First-principles data

MgMoB4 (P6/mmm) was studied in r²SCAN, where its magnesium electric field gradient (Vzz) equals 0.25 ×10²¹ V/m², its asymmetry parameter of the electric field gradient at Mg equals 0.00, its Mg quadrupolar coupling constant CQ (absolute value) equals 1.22 MHz, its Mg NQR frequency ν_NQR (highest line) equals 0.365 MHz, its molybdenum electric field gradient (Vzz) equals -1.10 ×10²¹ V/m² and its asymmetry parameter of the electric field gradient at Mo equals 0.00.
ThCu4Au (F-43m) was studied in r²SCAN, where its thorium electric field gradient (Vzz) equals 0.00 ×10²¹ V/m², its copper electric field gradient (Vzz) equals -5.20 ×10²¹ V/m², its asymmetry parameter of the electric field gradient at Cu equals 0.00, its Cu quadrupolar coupling constant CQ (absolute value) equals 27.7 MHz, its Cu NQR frequency ν_NQR (highest line) equals 13.8 MHz and its gold electric field gradient (Vzz) equals 0.00 ×10²¹ V/m².